Within rev-vdW-DF2, 1T-PdTe2 is found to have a unit-cell volume of 74.07 Å³ and a number of formula units Z of 1.
defect chalcopyrite HgIn2Te4 (I-4) was studied in r2SCAN, where its unit-cell volume equals 507.7 Å³, its number of atoms in the cell equals 14 and its volume per atom equals 36.26 Å³.
Within EAM (force field), tetragonal FeCo2Al3 (No. 123) is found to have a unit-cell volume (Z = 1) of 78.84 Å³.
cubic Ni2B (No. 225) was studied in r2SCAN, where its unit-cell volume equals 111.7 Å³, its number of formula units Z equals 4 and its volume per atom equals 9.310 Å³.
Ba8Sr7Bi8PdIn8O48 (P1) was studied in B3LYP, where its unit-cell volume (Z = 1) equals 1210 Å³.
Within CHGNet 0.3.0 (machine-learned potential), trigonal In4GaAlN6 (No. 143) is found to have a unit-cell volume (12 atoms) of 171.0 Å³ and a volume per atom of 14.25 Å³.
w-BN (P63mc) was studied in LDA, where its unit-cell volume equals 23.17 Å³ and its number of formula units Z equals 2.
Within r2SCAN+rVV10, tetragonal LiIn4Al3As6Te2 (No. 115) is found to have a unit-cell volume of 429.3 Å³ and a number of atoms in the cell of 16.